DFT results

* Bi2BaO4 [C2/m], native bismuth interstitial (Bi_{i}), in the growth that favours it most: r2SCAN+rVV10 with HSE06 band edges (remark: further charges may be stable) formation energy with Fermi level at valence band top (charge +3) -3.25 eV, formation energy with Fermi level at valence band top (charge +2) -0.67 eV, formation energy with Fermi level at valence band top (charge +1) 1.11 eV
* Zr4C3P [P63/mmc]: r2SCAN resistivity times mean free path along worst axis 130 ×10⁻¹⁶ Ω m²
* Nb3TiZr3N8 [R-3m]: r2SCAN field gradient Vzz (Zr) 1.44 ×10²¹ V/m², field gradient's asymmetry (Zr) 0.83, quadrupole coupling size (Zr) 6.14 MHz, highest NQR line (Zr) 1.67 MHz, field gradient Vzz (Ti) -0.67 ×10²¹ V/m², field gradient's asymmetry (Ti) 0.00
* TiCaTeO6 [P312], titanium-on-tellurium antisite (Ti_{Te}): HSE06 transition level above valence band (0/-2) 1.75 eV, transition level below conduction band (0/-2) 2.55 eV
* Ni14TiMg [P4/mmm]: r2SCAN site moments (Ti) -0.22 μB
* BaPH [R3m]: r2SCAN volume 24.9 Å³ per atom
* KIBr [C2/m]: PBEsol (remark: doubtful) hole mass (harmonic mean over directions) 1.852 m_e
* (201) Fe3Te4 surface [C2/c]: r2SCAN surface energy 0.32 J/m²
* ZnCo2Ta2 [P4/mbm]: r2SCAN interband ε2 (0.5 eV) 64, interband ε2 (0.75 eV) 47, interband ε2 (1 eV) 30, interband ε2 (1.25 eV) 26, interband ε2 (1.5 eV) 27, interband ε2 (2 eV) 24
* Y6C2N [C2/m], (100) surface: r2SCAN surface energy 1.00 J/m²
* Be2Si2SbAs3 [Pc]: r2SCAN net moment 0.00 μB per atom
* BeGeN2 [Pna21], hole carriers: HSE06 with spin–orbit coupling highest power factor over relaxation time (300 K) 13 ×10¹⁰ W/(m K² s), highest power factor over relaxation time (600 K) 38 ×10¹⁰ W/(m K² s), highest power factor over relaxation time (900 K) 65 ×10¹⁰ W/(m K² s)